Computed values

hexagonal gadox (P-3m1) was studied in DFT-r2SCAN, where its total magnetic moment per atom equals 0.00 Bohr magnetons per atom.

VRuO4 (Cmmm) was studied in DFT-r2SCAN, where its total magnetic moment per atom equals 0.15 Bohr magnetons per atom.